Calculated properties

[r²SCAN] Co2HfSi2 (I4/mmm), +1.5% biaxial strain in the (100) plane: unit cell dimension c = 9.698 Å, mass density = 8.798 g cm⁻³, mean nearest-neighbor separation = 2.353 Å, d_min(Si–first shell) = 2.223 Å, maximum first-shell bond length around silicon = 2.359 Å, εzz (z normal to the (100) plane) = -1.155 %